First-principles data

## C5Hf2Nb2V [#166], tantalum atom occupying a niobium lattice site (Ta_Nb), 1/8 substitution
DFT (PBEsol) results
remark: doubtful: the cell isn't fully relaxed
electronic DOS in a window of about ±0.4 eV centered on the Fermi energy: 0.317 states/eV per atom